DFT results

[r²SCAN] Sr6In2P (P21/c): total magnetic moment = 0.88 μB per formula unit
[PBEsol] In2Ti9N8 (R-3m): total magnetic moment = 0.00 μB per formula unit
[r²SCAN] InMoO3 (P-1): total magnetic moment = 0.00 μB per formula unit
[r2SCAN+rVV10] RbPtSb (P21/c): total magnetic moment = 0.00 μB per formula unit
[r2SCAN+rVV10] Mg2SCl2 (P-3m1): total magnetic moment = 0.00 μB per formula unit
[r²SCAN] V2CrRh5 (Pbam): total magnetic moment = 0.00 μB per formula unit
[r²SCAN] cubic perovskite CsMgH3: total magnetic moment = 0.00 μB per formula unit
[WC] TaMnPd2 (I4/mmm) (remark: not the ground state): total magnetic moment = 2.62 μB per formula unit